compound, space group, functional, result
RbPuS4, P4/nbm, r2SCAN, "sizes of spin moments (with spin-orbit coupling, Pu) 4.57 μB; net spin moment (with spin-orbit coupling) 4.84 μB per formula unit"
MnRh2IrS8, P2/m, r2SCAN, "sizes of spin moments (with spin-orbit coupling, Mn) 0.82 μB"
Fe5Ir, Cmmm, r2SCAN, "sizes of spin moments (with spin-orbit coupling, Fe) 2.90 μB; sizes of spin moments (with spin-orbit coupling, Ir) 0.74 μB; net spin moment (with spin-orbit coupling) 14.53 μB per formula unit"
Eu5In2Sb6, Pbam, r2SCAN+rVV10, "sizes of spin moments (with spin-orbit coupling, Eu) 6.81 μB; net spin moment (with spin-orbit coupling) 34.72 μB per formula unit"
Na2BiCrSe4, P2/m, r2SCAN, "sizes of spin moments (with spin-orbit coupling, Cr) 3.03 μB"
Rh2FeSb, I4/mmm, r2SCAN, "sizes of spin moments (with spin-orbit coupling, Rh) 0.25 μB; sizes of spin moments (with spin-orbit coupling, Fe) 3.21 μB; net spin moment (with spin-orbit coupling) 3.60 μB per formula unit"
CsTl3U2Te6, C2/m, r2SCAN+rVV10, "sizes of spin moments (with spin-orbit coupling, U) 2.04 μB"
PbFeZr(PO4)3, R3c, r2SCAN+U, "sizes of spin moments (with spin-orbit coupling, Fe) 4.03 μB"
Cs2PuV3F12, C2/m, r2SCAN+U, "sizes of spin moments (with spin-orbit coupling, Pu) 4.20 μB"
TiCo4Pt, F-43m, r2SCAN, "sizes of spin moments (with spin-orbit coupling, Ti) 0.74 μB; sizes of spin moments (with spin-orbit coupling, Co) 1.91 μB; sizes of spin moments (with spin-orbit coupling, Pt) 0.26 μB; net spin moment (with spin-orbit coupling) 6.50 μB per formula unit"
GdTeBr, Pmmn, r2SCAN+rVV10, "sizes of spin moments (with spin-orbit coupling, Gd) 6.96 μB"
Tl3CaMn2Cl9, P-3m1, r2SCAN+U+rVV10, "sizes of spin moments (with spin-orbit coupling, Mn) 4.43 μB"
AuCrO2, R-3m, r2SCAN+U, "sizes of spin moments (with spin-orbit coupling, Cr) 2.48 μB"
Ti2FeCoIr2Ga2, P-4m2, r2SCAN, "sizes of spin moments (with spin-orbit coupling, Co) 1.45 μB"
Ta2V3Fe, R-3m, r2SCAN, "sizes of spin moments (with spin-orbit coupling, Fe) 1.51 μB"
K2U2PuTe6, C2/m, r2SCAN+rVV10, "sizes of spin moments (with spin-orbit coupling, U) 2.34 μB; sizes of spin moments (with spin-orbit coupling, Pu) 4.77 μB; net spin moment (with spin-orbit coupling) 9.65 μB per formula unit"
V4WS8, P63/mmc, r2SCAN, "sizes of spin moments (with spin-orbit coupling, W) 0.95 μB; net spin moment (with spin-orbit coupling) 1.97 μB per formula unit"
Li4Np3VSe8, R-3m, r2SCAN, "sizes of spin moments (with spin-orbit coupling, Np) 3.39 μB; sizes of spin moments (with spin-orbit coupling, V) 2.52 μB; net spin moment (with spin-orbit coupling) 13.62 μB per formula unit"
Al2AmBr8, P2/c, r2SCAN+rVV10, "sizes of spin moments (with spin-orbit coupling, Am) 6.55 μB; net spin moment (with spin-orbit coupling) 6.87 μB per formula unit"
TaNi4Ir, F-43m, r2SCAN, "sizes of spin moments (with spin-orbit coupling, Ni) 0.40 μB; sizes of spin moments (with spin-orbit coupling, Ir) 0.24 μB; net spin moment (with spin-orbit coupling) 1.61 μB per formula unit"
Gd3Mg3Hg2Zn, P-62m, r2SCAN, "sizes of spin moments (with spin-orbit coupling, Gd) 7.19 μB"
TlNpSnBr6, P-31c, r2SCAN+U, "sizes of spin moments (with spin-orbit coupling, Np) 3.65 μB; net spin moment (with spin-orbit coupling) 3.88 μB per formula unit"
KAg2HfF8, P-1, r2SCAN, "sizes of spin moments (with spin-orbit coupling, Ag) 0.29 μB"
CrAm2O4, I4/mmm, r2SCAN+U, "sizes of spin moments (with spin-orbit coupling, Cr) 2.29 μB; sizes of spin moments (with spin-orbit coupling, Am) 5.51 μB"